| Compound | Space group | Case | Theory | Calculated smallest direct gap [eV] |
|---|---|---|---|---|
| tetragonal PbF4 | I4/mmm, No. 139 | +1.5% biaxial strain parallel to (001) | optB86b-vdW | 2.097 |
| SrPbSe2 | P4/mmm | - | r2SCAN0 | 2.184 |